First-principles data

Within MACE-MPA-0 (machine-learned potential), TiMo$_{3}$N$_{4}$ in No. 164 is found to have a volume of the conventional unit cell of 79.55 Å³ and a number of atoms in the cell of 8.

Within MACE-MPA-0 (machine-learned potential), AgInS$_{2}$ in No. 160 is found to have a unit cell volume (hexagonal axes) of 307.0 Å³ and a number of formula units Z of 3.

TiRuNiAl in F-43m was studied in PBEsol, where its cell volume V equals 209.2 Å³ and its number of atoms in the cell equals 16.

Within r²SCAN, Ca$_{3}$NBi in No. 194 is found to have a unit-cell volume (Z = 2) of 249.3 Å³ and a volume per atom of 24.93 Å³.

TiVO$_{4}$ in No. 30 was studied in PBEsol, where its unit cell volume (Z = 2) equals 118.3 Å³.

Within SevenNet-l3i5 (machine-learned potential), CeBa$_{2}$NbO$_{6}$ in No. 123 is found to have a cell volume of 162.6 Å³ and a number of formula units Z of 1.

Mo$_{3}$S$_{4}$SeTe in No. 8 was studied in r²SCAN+D3(BJ), where its unit cell volume equals 354.1 Å³, its number of formula units Z equals 2 and its volume per atom equals 19.67 Å³.

CdSiP$_{2}$ in No. 122 was studied in HSE06, where its unit cell volume equals 339.9 Å³, its number of atoms in the cell equals 16 and its volume per atom equals 21.24 Å³.

Rb2PdF6 in P-3m1 was studied in PBEsol, where its unit-cell volume equals 146.0 Å³ and its number of atoms in the cell equals 9.

Ta$_{2}$Co in No. 140 was studied in HSE06, where its unit-cell volume (12 atoms) equals 182.8 Å³.

Ba$_{4}$ZrSnO$_{8}$ in No. 65 was studied in LDA, where its volume of the conventional unit cell (28 atoms) equals 450.6 Å³.

Within TPSS, HfSiC2 in P63mc is found to have a unit-cell volume of 105.5 Å³, a number of atoms in the cell of 8 and a volume per atom of 13.19 Å³.

RuReO$_{4}$ in No. 4 was studied in r²SCAN, where its unit-cell volume (Z = 2) equals 127.8 Å³.

Within r²SCAN+D3(BJ)-ATM, Ti$_{2}$Nb$_{5}$Mo in No. 139 is found to have a unit cell volume of 276.0 Å³ and a number of atoms in the cell of 16.

Ga2SiGeO6 in P31m was studied in HSE06, where its volume of the unit cell equals 120.2 Å³ and its number of formula units Z equals 1.

Within PBEsol, Na$_{2}$AgAuS$_{2}$ in No. 187 is found to have a unit cell volume (Z = 1) of 122.0 Å³.